Al₂PdRhFe₂Ti₂ [P4̄m2]
functional: PBEsol+DMFT
electronic heat capacity coefficient: 14.272 mJ/(mol K²)

ScPd2InGa2 [P-3m1]
functional: PBEsol+DMFT
electronic heat capacity coefficient: 6.594 mJ/(mol K²)